r²SCAN+rVV10 gives non-crystalline Al0.6Ta0.4O1.9 (remark: a learned potential made the glass) a volumetric mass density of 5.40 g cm⁻³.
DFT-r2SCAN gives Ba35GeO36 (P3m1) a crystal density of 6.07 g cm⁻³, an energy relative to competing phases of 70 meV atom⁻¹ and an atomization energy per atom of 5.13 eV atom⁻¹.
a learned potential gives non-crystalline Te0.342Ge0.29Se0.248Sb0.12 a density (d) of 5.153 g cm⁻³, a number density n of 31.37 atoms/nm³ and a ⟨r⟩ of 2.858.
r²SCAN+rVV10 predicts that amorphous Sb31Ge8Te31Se30 (remark: a learned potential made the glass) has a mass per unit volume of 5.406 g cm⁻³, an E-modulus of 19.463 GPa, a ⟨CN⟩ of 2.680, a mean bond length ⟨d⟩ of 2.723 Å and an E_form of -0.095 eV atom⁻¹.
a learned potential gives non-crystalline silicon tantalum oxynitride (Si0.7Ta0.3O1.59N0.373) a density (d) of 3.941 g cm⁻³, a number density n of 67.271 atoms/nm³ and a ⟨CN_cation⟩ of 4.284.
r²SCAN+rVV10 predicts that monoclinic SnGaInTe (Cc) has a crystal density of 5.50 g cm⁻³, an energy relative to competing phases of 43 meV atom⁻¹ and an atomization energy per atom of 3.09 eV atom⁻¹.
r²SCAN+rVV10 predicts that monoclinic HfAlF7 (P21/c) has a crystal density of 5.51 g cm⁻³ and an atomization energy per atom of 5.87 eV atom⁻¹.
DFT-r2SCAN gives tetragonal NbPb2O4 (I4/mmm) a crystal density of 8.961 g cm⁻³, a mean distance to the closest neighbouring atom of 2.142 Å, an a-axis lattice constant of 4.008 Å and an average distance from the Pb site to its 9 nearest neighbors of 2.825 Å.
DFT-r2SCAN predicts that Mg8CoSn2 (C2/m) has a crystal density of 3.47 g cm⁻³.
DFT-r2SCAN gives orthorhombic ZnHg2O3 (Cmc21) a crystal density of 9.26 g cm⁻³, an energy relative to competing phases of 115 meV atom⁻¹ and an atomization energy per atom of 2.52 eV atom⁻¹.
r²SCAN+U gives trigonal RhCo5Ca24O36 (P-3) a crystal density of 4.01 g cm⁻³ and an energy relative to competing phases of 23 meV atom⁻¹.
DFT-HSE06 gives BaSrMg2O8 (C2) (2 + 2 superlattice) a crystal density of 4.313 g cm⁻³, a mean distance to the closest neighbouring atom of 1.756 Å, an a-axis lattice constant of 6.547 Å, a cell parameter along the b axis of 3.884 Å, a c-axis length of 24.34 Å and an interaxial angle β in the conventional cell of 92.45 °.